According to vdW-DF3-opt2, a (001) slab of monoclinic Hf2Mo2C3 (C2/m, monoclinic) (15.6 Å film) has a theoretical E_gap of 0.00 eV.

At the r2SCAN level, orthorhombic Tl2BeF4 (Pnma, orthorhombic) shows a theoretical E_gap of 4.77 eV.

At the HSE06+D3(BJ) level, trigonal SnZnS2 (P3m1, trigonal) shows a theoretical E_gap of 0.36 eV.

According to r2SCAN, tetragonal CsRbMg2P2 (P4mm, tetragonal) has a theoretical E_gap of 1.93 eV.

According to HSE06, Cu2BeBr4 (I-42m) has a theoretical E_gap of 3.62 eV.

At the HSE06 level, trigonal C7H3N2NaO6 (P3_121, trigonal) shows a theoretical E_gap of 3.57 eV.

At the HSE06+D3(BJ) level, AuAsTe (Cm) shows a theoretical E_gap of 0.00 eV.

At the HSE06 level, hexagonal Sb3Te4 (P6_3/m, hexagonal) shows a theoretical E_gap of 0.00 eV.